Computed values

| Formula | Symmetry | Functional | Result |
|---|---|---|---|
| cubic V₃IrN | Pm3̄m, cubic | DFT-PBEsol | Poisson's ratio (Voigt–Reuss–Hill average) 0.298; polycrystalline P-wave velocity 6.747 km s⁻¹; transverse sound velocity vt of the polycrystalline aggregate 3.618 km s⁻¹; Debye temperature from elastic constants 531.2 K |
| Zr5Rh4Zn | P4/mmm | DFT (r2SCAN) | 4d-projected electron count per Zr site in the occupied bands 3.0; mean energy of the filled zirconium 4d states measured from the Fermi level -2.76 eV; 4d-projected electron count per Rh site in the occupied bands 8.3; mean energy of the filled rhodium 4d states measured from the Fermi level -3.24 eV; 3d-projected electron count per Zn site in the occupied bands 9.9; mean energy of the filled zinc 3d states measured from the Fermi level -7.52 eV |